Computed values

YScN2 [No. 166]
functional: r2SCAN + spin-orbit coupling
remark: The undoped crystal's own electrons and holes change the coefficient by 10 μV/K or more up to 10¹⁹ per cm³ at 600 K and up to 10¹⁹ at 900 K, and the second set's often at heavier doping and lower temperature too. Those values, of which some even have their sign reversed, hang on the gap, and on giving electrons and holes the same relaxation time. r2SCAN usually makes a gap too narrow. HSE06 gives these bands a gap of 0.94 eV
Seebeck tensor component S_aa at 300 K without doping: -325 μV K⁻¹
Seebeck tensor component S_aa at 600 K without doping: -167 μV K⁻¹
Seebeck tensor component S_aa at 900 K without doping: -116 μV K⁻¹
Seebeck coefficient S_c of the undoped material at 300 K: -318 μV K⁻¹
Seebeck coefficient S_c of the undoped material at 600 K: -185 μV K⁻¹
Seebeck coefficient S_c of the undoped material at 900 K: -133 μV K⁻¹

Sn2Sb2Te4S [No. 164]
functional: HSE06 + spin-orbit coupling
Seebeck coefficient S_c of the undoped material at 300 K: 120 μV K⁻¹
Seebeck coefficient S_c of the undoped material at 600 K: 161 μV K⁻¹

HgCd3Te4 [No. 115]
functional: HSE06 + spin-orbit coupling
Seebeck tensor component S_aa at 600 K without doping: -495 μV K⁻¹
Seebeck tensor component S_aa at 900 K without doping: -323 μV K⁻¹
Seebeck coefficient S_c of the undoped material at 600 K: -504 μV K⁻¹
Seebeck coefficient S_c of the undoped material at 900 K: -347 μV K⁻¹

Ba2Sr2Bi2S [No. 139]
functional: r2SCAN + spin-orbit coupling
remark: The undoped crystal's own electrons and holes change the coefficient by 10 μV/K or more up to 10¹⁸ per cm³ at 600 K and up to 10¹⁹ at 900 K, and the second set's often at heavier doping and lower temperature too. Those values hang on the gap, and on giving electrons and holes the same relaxation time. r2SCAN usually makes a gap too narrow
Seebeck tensor component S_aa at 300 K without doping: -287 μV K⁻¹
Seebeck tensor component S_aa at 600 K without doping: -118 μV K⁻¹
Seebeck tensor component S_aa at 900 K without doping: -86 μV K⁻¹
Seebeck coefficient S_c of the undoped material at 300 K: 554 μV K⁻¹
Seebeck coefficient S_c of the undoped material at 600 K: 253 μV K⁻¹
Seebeck coefficient S_c of the undoped material at 900 K: 175 μV K⁻¹